DFT results

compound; symmetry; system; functional; electron mobility from full matrix elements [cm²/(V s)]
orthorhombic MgZnS2; Pna2_1, no. 33; carriers: electrons; full matrix elements in PBEsol, on HSE06's bands; 280